[r2SCAN+rVV10 with HSE06 band edges] K3BAs2 in C2/c, K_i: transition level above valence band (+1/0) = 1.97 eV, transition level below conduction band (+1/0) = 0.14 eV
[DFT-r2SCAN] AlN (aluminium nitride), Li_Al–Ga_Al center: transition level above valence band (+1/0) = 0.05 eV, transition level above valence band (0/-1) = 0.68 eV, transition level above valence band (-1/-2) = 1.36 eV
[r2SCAN with HSE06 band edges] Zn2SnSiAs4 in I-4, Zn_Sn (remark: further charges may be stable): transition level above valence band (0/-1) = 0.02 eV, transition level below conduction band (0/-1) = 1.34 eV, transition level above valence band (-1/-2) = 0.10 eV, transition level below conduction band (-1/-2) = 1.27 eV
[DFT-HSE06] MgBeSe2 in I-42d, V_Be: transition level above valence band (-1/-2) = 1.42 eV, transition level below conduction band (-1/-2) = 2.23 eV
[DFT-HSE06] Li6Ho(BO3)3 in P2_1/c, H_i (remark: 4f levels left out): transition level above valence band (+1/-1) = 3.69 eV, transition level below conduction band (+1/-1) = 2.90 eV
[DFT-HSE06] reidite (zirconium(IV) silicate), V_O: transition level above valence band (+2/0) = 3.82 eV, transition level below conduction band (+2/0) = 2.15 eV, transition level above valence band (0/-1) = 5.30 eV, transition level below conduction band (0/-1) = 0.68 eV
[r2SCAN with HSE06 band edges] CaTi2O5 in Pbam, Ni on Ti's site, site 4h at 0.12 0.64 0.5 (remark: further charges may be stable): transition level above valence band (0/-1) = 1.25 eV, transition level below conduction band (0/-1) = 3.04 eV, transition level above valence band (-1/-2) = 2.66 eV, transition level below conduction band (-1/-2) = 1.63 eV
[DFT-HSE06] B-Ta2O5 in C2/c, Pt on Ta's site (remark: further charges may be stable): transition level above valence band (-2/-3) = 3.93 eV, transition level below conduction band (-2/-3) = 0.77 eV
[DFT-HSE06] LaCuS2 in P2_1/c, V_La: transition level above valence band (-1/-2) = 0.60 eV, transition level below conduction band (-1/-2) = 1.60 eV, transition level above valence band (-2/-3) = 0.64 eV, transition level below conduction band (-2/-3) = 1.55 eV
[DFT-HSE06] m-hafnium(IV) oxide, Ta_Hf–Mg_Hf center (remark: the host may rearrange around Mg_Hf–Ta_Hf(+1)): transition level above valence band (+1/-1) = 1.12 eV, transition level below conduction band (+1/-1) = 4.57 eV
[r2SCAN with HSE06 band edges] 4H-zinc monosulfide, P_S, position 2a, x/a = 0, y/b = 0, z/c = 0.19: transition level above valence band (+2/+1) = 0.11 eV, transition level below conduction band (+2/+1) = 3.29 eV, transition level above valence band (0/-1) = 0.96 eV, transition level below conduction band (0/-1) = 2.44 eV; vs observed: ZnS (phase not stated): defect level above the valence band = 550 meV, or 0.55 eV (for P, acceptor)
[r2SCAN with HSE06 band edges] α-potassium acid fluoride in I4/mcm, Cl_F: transition level above valence band (+2/0) = 1.86 eV, transition level below conduction band (+2/0) = 7.53 eV
[DFT-HSE06] Al2Te5 in C2/m, Sb_Te, position 2a, x/a = 0, y/b = 0, z/c = 0: transition level above valence band (+1/0) = 0.56 eV, transition level below conduction band (+1/0) = 0.87 eV, transition level above valence band (0/-1) = 0.78 eV, transition level below conduction band (0/-1) = 0.65 eV
[r2SCAN with HSE06 band edges] tetragonal lanthanum orthovanadate, Cl_O: transition level above valence band (+1/0) = 3.14 eV, transition level below conduction band (+1/0) = 1.44 eV
[DFT-r2SCAN] α-quartz silicon(IV) oxide, F_O: transition level above valence band (+1/-1) = 4.31 eV
[r2SCAN with HSE06 band edges] Ca2VO4Cl in Pbcm, F on O's site, site 8e at 0.21 0.57 0.03 (remark: further charges may be stable): transition level above valence band (+1/0) = 3.11 eV, transition level below conduction band (+1/0) = 1.82 eV
[DFT-HSE06] Sr2MgBiSb in Cmc2_1, V_Sr, position 4a, x/a = 0, y/b = 0.03, z/c = 0 (remark: further charges may be stable): transition level above valence band (+2/-1) = 0.04 eV, transition level below conduction band (+2/-1) = 1.14 eV, transition level above valence band (-1/-2) = 0.10 eV, transition level below conduction band (-1/-2) = 1.08 eV
[r2SCAN+rVV10 with HSE06 band edges] CdAlSbTe in R3m, Pm_Cd (remark: further charges may be stable; 4f levels left out): transition level above valence band (+1/-1) = 1.61 eV, transition level below conduction band (+1/-1) = 0.17 eV
[DD-RSH-CAM] MgZn2N2 in P-3m1, N vacancy (remark: further charges may be stable): transition level above valence band (+1/0) = 1.62 eV, transition level below conduction band (+1/0) = 0.00 eV
[DFT-HSE06] X2 phase yttrium oxyorthosilicate, Si_i: transition level above valence band (+4/+2) = 3.07 eV, transition level below conduction band (+4/+2) = 3.43 eV, transition level above valence band (+2/0) = 4.59 eV, transition level below conduction band (+2/0) = 1.91 eV, transition level above valence band (0/-2) = 5.24 eV, transition level below conduction band (0/-2) = 1.26 eV
[DD-RSH-CAM] Mg3Se2S in Cc, Li_Mg, position 4a, x/a = 0.02, y/b = 0.42, z/c = 0.01 (remark: further charges may be stable): transition level above valence band (+1/0) = 0.56 eV, transition level below conduction band (+1/0) = 4.25 eV, transition level above valence band (0/-1) = 1.31 eV, transition level below conduction band (0/-1) = 3.50 eV
[r2SCAN+rVV10 with HSE06 band edges] ScSiTe3 in P-31m, I on Te's site: transition level above valence band (+1/0) = 1.19 eV, transition level below conduction band (+1/0) = 0.05 eV
[DFT-HSE06] ZnAlAsS in R3m, O_As: transition level above valence band (+1/-1) = 1.72 eV, transition level below conduction band (+1/-1) = 0.55 eV
[r2SCAN with HSE06 band edges] In2Ge2O7 in Fd-3m, Mg on In's site (remark: further charges may be stable): transition level above valence band (0/-1) = 0.95 eV, transition level below conduction band (0/-1) = 2.14 eV
[DD-RSH-CAM] LiN3 (lithium azide) in C2/m, V_N, 2d site at (0, 0.5, 0.5): transition level above valence band (+1/0) = 4.68 eV, transition level below conduction band (+1/0) = 2.35 eV, transition level above valence band (0/-1) = 5.69 eV, transition level below conduction band (0/-1) = 1.35 eV
[DFT-HSE06] HfZr3O8 in P1, Al on Zr's site, site 1a at 0.53 1.0 0.5: transition level above valence band (+1/-1) = 1.38 eV, transition level below conduction band (+1/-1) = 4.18 eV
[DFT-HSE06] ZrO2 (zirconium(IV) oxide) in P4_2/nmc, Y_Zr: transition level above valence band (+1/-1) = 1.26 eV, transition level below conduction band (+1/-1) = 4.46 eV
[DFT-HSE06] ordered W0.5Mo0.5S2 in Amm2, Nb_Mo: transition level above valence band (0/-1) = 0.10 eV, transition level below conduction band (0/-1) = 1.43 eV
[r2SCAN with HSE06 band edges] Mg3ZnO4 in Cmmm, interstitial O: transition level above valence band (0/-2) = 4.39 eV, transition level below conduction band (0/-2) = 0.90 eV
[r2SCAN+rVV10 with HSE06 band edges] ordered In0.5Al0.5Sb in I-42d, Mg_Al: transition level above valence band (0/-1) = 0.03 eV, transition level below conduction band (0/-1) = 1.30 eV
[r2SCAN with HSE06 band edges] Ca2NF (calcium nitride fluoride) in Fd-3m, F_i: transition level above valence band (0/-1) = 0.75 eV, transition level below conduction band (0/-1) = 2.25 eV
[PBE0] wurtzite ZnO in P63mc, Li on Zn's site (remark: a level of Li_Zn(0) may be missing; Li_Zn probably holds its hole too weakly here): transition level above valence band (0/-1) = 0.50 eV; vs observed: ZnO (P63mc): defect level above the valence band = 280 meV (for Li, acceptor, Zn site)